DFT results

Within r2SCAN with HSE06 band edges, a nitrogen dopant on an oxygen site (N(O)) in Ba2Y2O5 [C2/m] (on the 4i (0.34, 0, 0.62) site) is found to have a luminescence band width at 300 K for capture of an electron by the defect with charge 0 of 0.59 eV. An antimony dopant on a tin site (Sb(Sn)) in Zn2SnSiAs4 [I-4] was studied in r2SCAN with HSE06 band edges, where its PL FWHM (300 K, hole capture, initial charge 0) equals 0.23 eV. Within HSE, a magnesium dopant on a lutetium site (Mg(Lu)) in beta-Lu2Si2O7 (remark: further charges may be stable) is found to have a luminescence band width at 300 K for capture of an electron by the defect with charge 0 of 0.80 eV. Within r2SCAN with HSE06 band edges, a nitrogen dopant on an oxygen site (N(O)) in HfAs2O7 [P21/c] (4e Wyckoff site, (x, y, z) = (0.46, 0.07, 0.36)) (remark: further charges may be stable) is found to have a luminescence band width at 300 K for capture of an electron by the defect with charge 0 of 0.74 eV. A chlorine dopant on a sulfur site (Cl(S)) in MgPSeS2 [C2/m] was studied in r2SCAN+rVV10 with HSE06 band edges, where its PL FWHM (300 K, hole capture, initial charge -1) equals 0.42 eV. Within r2SCAN with HSE06 band edges, a nitrogen-site vacancy (V(N)) in Mg2ZnN2 [I4/mmm] (remark: further charges may be stable) is found to have a luminescence band width at 300 K for capture of an electron by the defect with charge +2 of 0.34 eV. Within r2SCAN with HSE06 band edges, Cl on O's site in TiO2(B) [C2/m] (site 4i at 0.13 0 0.5) (remark: further charges may be stable) is found to have a PL FWHM (300 K, hole capture, initial charge 0) of 0.54 eV. A nickel dopant on a tungsten site (Ni(W)) in double perovskite Sr2CaWO6 [P21/c] was studied in r2SCAN with HSE06 band edges (remark: further charges may be stable), where its luminescence band width at 300 K for capture of an electron by the defect with charge -1 equals 0.58 eV. Within r2SCAN with HSE06 band edges, a molybdenum dopant on a niobium site (Mo(Nb)) in Nb2O2(SO4)3 [Pna21] (4a (0.06, 0.12, 0)) (remark: Its formation energy is below zero at every Fermi level, so either the crystal takes up this defect in bulk, or a competing phase that would limit it isn't listed) is found to have a luminescence band width at 300 K for capture of an electron by the defect with charge +1 of 0.80 eV. A nitrogen antisite on the oxygen site (N(O)) in La3BO3N2 [Pnma] (4c position, (x, y, z) = (0.4, 0.25, 0.42)) was studied in r2SCAN with HSE06 band edges, where its luminescence band width at 300 K for capture of an electron by the defect with charge 0 equals 0.57 eV. Interstitial H in BaTi2F10 [C2/c] was studied in r2SCAN with HSE06 band edges, where its PL FWHM (300 K, hole capture, initial charge 0) equals 0.58 eV. An oxygen dopant on an antimony site (O(Sb)) in ordered In0.75Al0.25Sb [P-43m] was studied in r2SCAN+rVV10 with HSE06 band edges, where its PL FWHM (300 K, hole capture, initial charge 0) equals 0.21 eV. A tellurium interstitial (Te(i)) in Sc2TeSe2 [Immm] was studied in r2SCAN+rVV10 with HSE06 band edges, where its PL FWHM (300 K, hole capture, initial charge -1) equals 0.36 eV. An aluminum dopant on a tin site (Al(Sn)) in Sr4Hf3SnO12 [P-1] was studied in r2SCAN with HSE06 band edges (remark: further charges may be stable), where its luminescence band width at 300 K for capture of an electron by the defect with charge 0 equals 0.67 eV. Within r2SCAN with HSE06 band edges, an oxygen-site vacancy (V(O)) in PtP2O6 [Pmna] (on the 8i (0.11, 0.26, 0.83) site) (remark: further charges may be stable) is found to have a PL FWHM (300 K, hole capture, initial charge -1) of 0.76 eV. Si on Mg's site in akimotoite (MgSiO3) [R-3] was studied in r2SCAN with HSE06 band edges, where its PL FWHM (300 K, hole capture, initial charge +1) equals 1.02 eV. Y on Ba's site in scheelite-type BaMoO4 [I41/a] was studied in r2SCAN with HSE06 band edges (remark: further charges may be stable), where its PL FWHM (300 K, hole capture, initial charge 0) equals 0.70 eV. A calcium antisite on the yttrium site (Ca(Y)) in CaY2S4 [Pnma] (4c position, (x, y, z) = (0.39, 0.25, 0.92)) was studied in r2SCAN with HSE06 band edges (remark: further charges may be stable), where its luminescence band width at 300 K for capture of an electron by the defect with charge 0 equals 0.47 eV. Within DD-RSH-CAM, an indium dopant on a tantalum site (In(Ta)) in B-Ta2O5 (remark: further charges may be stable) is found to have a luminescence band width at 300 K for capture of an electron by the defect with charge -1 of 0.83 eV. A zinc interstitial (Zn(i)) in ordered Cd0.2Zn0.8Se [I-4m2] was studied in r2SCAN with HSE06 band edges (remark: further charges may be stable), where its PL FWHM (300 K, hole capture, initial charge 0) equals 0.36 eV. Within r2SCAN with HSE06 band edges, an oxygen-site vacancy (V(O)) in cristobalite-type BAsO4 (remark: further charges may be stable) is found to have a luminescence band width at 300 K for capture of an electron by the defect with charge +1 of 0.79 eV. Within r2SCAN+rVV10 with HSE06 band edges, a sulfur-site vacancy (V(S)) in Bi3SbS6 [P21/m] (2e Wyckoff site, (x, y, z) = (0.75, 0.25, 0.2)) (remark: further charges may be stable) is found to have a PL FWHM (300 K, hole capture, initial charge 0) of 0.36 eV. Within HSE, an aluminum dopant on a silicon site (Al(Si)) in zircon-type ZrSiO4 (remark: further charges may be stable) is found to have a luminescence band width at 300 K for capture of an electron by the defect with charge 0 of 0.75 eV. A lanthanum interstitial (La(i)) in LaSb3Te6 [P21/m] was studied in r2SCAN+rVV10 with HSE06 band edges (remark: further charges may be stable), where its luminescence band width at 300 K for capture of an electron by the defect with charge +2 equals 0.28 eV.